First-principles data

crystal	symmetry	case	functional	remark	result	lab value
β-niobium subcarbide	-	temp. 600 K	r²SCAN	-	ω at 50% κ_ph accumulation 128 cm^-1; ω at 90% κ_ph accumulation 211 cm^-1	-
half-Heusler TiPdSn	F-43m	-	r²SCAN	signs depend on the cell's orientation	piezo constant e14 -0.27 C/m²	-
Hg3ZrSe2F6	P-3m1, #164	-	r²SCAN	-	effective mass of electrons 0.70 m₀	-
Zr2TeO7	P21/c	neutral O vacancy	r²SCAN	-	net magnetic moment of the vacancy supercell relative to the pristine supercell 0.00 Bohr magnetons	-
HfGeSe6	C2/m	-	r²SCAN+rVV10	-	E_hull 105 meV atom⁻¹; cohesive energy of the solid 3.96 eV/atom; volumetric mass density 6.08 g/cm^3; formation energy per atom including spin-orbit coupling -0.592 eV/atom	-
cerium titanium germanide (CeTiGe)	I4/mmm, #139	-	r²SCAN	-	principal component of the electric field gradient at the titanium site 0.78 ×10²¹ V/m²; asymmetry parameter of the electric field gradient at Ti 0.88; absolute value of eQV_zz/h at the titanium nucleus 4.69 MHz; highest Ti NQR frequency 0.920 MHz; principal component of the electric field gradient at the germanium site 0.44 ×10²¹ V/m²; asymmetry parameter of the electric field gradient at Ge 0.00	-
intermetallic PdBi4	P4/nbm, #125	-	r²SCAN+rVV10	-	reflectivity (450 nm) 63 %; reflectivity (550 nm) 67 %; reflectivity (633 nm) 66 %; reflectivity (650 nm) 65 %	-
hafnium titanium palladium nitride (HfTi2PdN)	P4/mmm, #123	-	r²SCAN	-	real part ε_1 of the complex permittivity for 633 nm light 2.3; Im(ε) at 633 nm 18	-
Cs2LiNiI6	P-3m1	-	HSE06	-	max. abs. magnetic moment per Ni atom (within atomic spheres) 1.45 Bohr magnetons	-
potassium thallium uranium bromide (KTlUBr6)	P-31c, #163	-	r²SCAN+U	-	average volume per atom 41 Å³/atom	-
barium yttrium zirconium oxide (Ba2YZrO6)	C2/m, #12	Cl-on-O substitution (5-fold site), 1 out of 18	r²SCAN	-	mean density of states in a window of roughly ±0.4 eV centred on E_F 0.756 states/eV per atom	-
Li3Sc3ZrS8	R-3m	-	r²SCAN + spin-orbit coupling	-	Δ_SO 0.10 eV; valence-band spin-splitting energy 0.00 meV; VB spin-splitting coefficient α 0.00 eV Å; conduction-band spin splitting 0.00 meV; linear spin-splitting coefficient of the conduction band 0.00 eV Å	-
intermetallic CoSn3	P2_1/m, #11	-	r²SCAN	-	minimum cobalt–tin bond distance d_min 2.59 Å	-
zinc cobalt rhodium oxide (ZnCoRhO4)	Imma, #74	-	r²SCAN+U	-	E_f -1.3 eV/atom	-
intermetallic MnCoNiGa	F-43m, #216	-	r²SCAN	-	Mn-3d N(E_F) per eV per Mn atom 0.26; Co-3d N(E_F) per eV per Co atom 0.22; Ni-3d N(E_F) per eV per Ni atom 0.14; Ga-4s N(E_F) per eV per Ga atom 0.032; Ga-4p N(E_F) per eV per Ga atom 0.19	-
Aurivillius-phase strontium bismuth niobate	Cmc2_1, #36	temp. 300 K	r²SCAN	-	κ_ph 1.4 W/mK; isotopically pure κ_ph 1.4 W/mK; phonon thermal conductivity κ_ph in grains of size 100 nm 1.3 W/mK; phononic thermal diffusivity 0.57 mm²/s; volumetric heat capacity at constant volume 2.40 MJ/(m³ K); heat-capacity-weighted anharmonic phonon linewidth as a percentage of frequency 6.1	-
Ca2ZnGe	P21/m	-	r²SCAN	-	CIE 1976 lightness 79; CIELAB a* 1; CIELAB b* 5; chroma C* 5	-
Tl2GeSe3	P-1, #2	Se antisite on the Tl site, 2i Wyckoff site with reduced coordinates (0.11, 0.44, 0.33)	HSE06	-	trap level E_t − E_v (+1/-1) 0.81 eV; trap depth E_c − E_t (+1/-1) 0.78 eV	-
Ni8Ge2P	Immm, #71	-	r²SCAN	-	imaginary part of the interband dielectric function at 0.5 eV 65; imaginary part of the interband dielectric function at 0.75 eV 58; imaginary part of the interband dielectric function at 1 eV 38; imaginary part of the interband dielectric function at 1.25 eV 32; imaginary part of the interband dielectric function at 1.5 eV 27; imaginary part of the interband dielectric function at 2 eV 16	-
crystalline Ti3WC4 on amorphous HfO2 with 4.5 O/nm² between them	-	-	r²SCAN	a learned potential made the glass	work function Φ of the detached electrode 5.087 eV	-
ordered MgI0.5Br1.5	P-3m1, #164	-	r²SCAN+rVV10	-	splitting of the top two valence bands 0.00 eV	-
MgLaRhGe2	I-4m2	-	PBEsol	-	lowest zone-center optical phonon frequency (negative if imaginary) 103.4 cm^-1; ρ_ph(300 K) in the ab plane 25.47 μΩ·cm; ρ_ph(300 K) along c 28.10 μΩ·cm; electron-phonon coupling constant λ 0.234; electronic mean free path at T = 300 K 8.877 nm	-
calcium thioaluminate	I422, #97	+0.8% uniaxial deformation along [100]	PBEsol	-	ε_s 12	-
C9H6BrNO	P2_1/c, #14	-	r²SCAN+rVV10	-	E_hull 389 meV atom⁻¹; cohesive energy of the solid 5.13 eV/atom; volumetric mass density 1.91 g/cm^3	-
intermetallic Sc2Pt	Pnma, #62	-	r²SCAN	-	G-modulus 28.7 GPa; elastic modulus (E) 78.4 GPa; Poisson's ratio 0.37; volumetric mass density 7.75 g/cm^3; bulk modulus (K) 95.4 GPa; Ranganathan–Ostoja-Starzewski anisotropy index 0.31	-
intermetallic Hf6Fe5Ni	Immm, #71	-	r²SCAN	-	average volume per atom 16 Å³/atom	-
silicon pyrophosphate	Pa-3, #205	-	PBE	without LO-TO splitting	highest phonon wavenumber at q = 0 (without LO–TO splitting) 1305 cm^-1	highest zone-centre phonon = 1234 cm⁻¹ (cubic, polycrystal, Ag mode, Raman spectroscopy)
intermetallic ZrPtAu	I4mm, #107	-	r²SCAN	-	minimum zirconium–platinum bond distance d_min 2.83 Å; minimum platinum–gold bond distance d_min 2.84 Å	-
intermetallic Ba3ScZn4	P4/mmm, #123	-	r²SCAN	-	NN Zn–Zn separation 2.61 Å; minimum scandium–zinc bond distance d_min 2.99 Å; minimum barium–zinc bond distance d_min 3.43 Å	-
intermetallic Y3MnGa12	P4/mmm, #123	-	r²SCAN	-	magnetic moment 0.2 Bohr magnetons per atom	-
intermetallic Sc8Ru2Al	Imm2, #44	-	r²SCAN	-	stiffness coefficient c11 114 GPa; stiffness coefficient c12 57.4 GPa; stiffness coefficient c13 66.2 GPa; stiffness coefficient c22 131 GPa; stiffness coefficient c23 62.9 GPa; stiffness coefficient c33 126 GPa	-
calcium iridium platinum silicide (CaIrPtSi2)	I-4m2, #119	-	r²SCAN	-	average volume per atom 17 Å³/atom	-